crystal; symmetry; theory; result
EuPdAg4; R3m; r2SCAN; unit cell volume (hexagonal axes, Z = 3) 354.1 Å³
tetragonal K2TaSbO6; #123; MACE-MPA-0 (machine-learned potential); volume of the unit cell (Z = 1) 130.5 Å³
HfZr4CN4; Imm2; PBEsol; "cell volume 238.1 Å³; number of atoms in the cell 20; volume per atom 11.91 Å³"
trigonal Al3N2As; #156; PET-OMAD-S (machine-learned potential); cell volume V (6 atoms) 82.58 Å³
monoclinic BaZn2SiGeO7; #11; PBEsol; volume of the unit cell (Z = 2) 349.1 Å³
triclinic ordered AgCd0.5Hg0.5AsS3; #1; LDA; "unit cell volume 247.1 Å³; number of atoms in the cell 12; volume per atom 20.59 Å³"
orthorhombic Ba3Sr2Pd; #71; PET-OMat-S (machine-learned potential); conventional cell volume (Z = 2) 638.2 Å³
1T-ZrSe2; P-3m1; revTPSS; "volume of the conventional unit cell 77.97 Å³; number of atoms in the cell 3; volume per atom 25.99 Å³"